DFT results

| Crystal | Space group | Functional | Result |
|---|---|---|---|
| ordered Mg0.5Hg0.5SiP2 | I-4, #82 | HSE06 | volume of the conventional unit cell 334.7 Å³; number of atoms in the cell 16 |
| TaTiW2 | Fm-3m, #225 | r2SCAN | volume of the conventional unit cell (16 atoms) 262.6 Å³ |
| YGaSnBr6 | P42nm, #102 | r2SCAN+rVV10 | volume of the conventional unit cell (18 atoms) 626.0 Å³ |
| Zn3IO6 | R3 | r2SCAN | volume of the conventional unit cell (hexagonal axes) 715.8 Å³; number of formula units Z 6 |